DFT results

Crystal	Space group	Method	Remark	Result
Pnma SrRuO3(100) on P42/mnm SnO2(100)	-	r²SCAN+rVV10	this method failed a lab check: work of separation	work of interfacial separation 2.16 J m⁻²
In$_{4}$Sn	C2/m, No. 12	DFT-r2SCAN	-	In–In nearest-neighbor distance 3.15 Å; nearest-neighbour bond length d(In–Sn) 3.16 Å
Hg$_{3}$Zn$_{3}$SeTe$_{5}$	P3m1, No. 156	DFT-PBEsol	-	bulk modulus B$_{0}$ 46 GPa
CrHfSbO$_{6}$	P2$_{1}$/c, No. 14	r²SCAN+U	-	V/N 11.2 Å^3/atom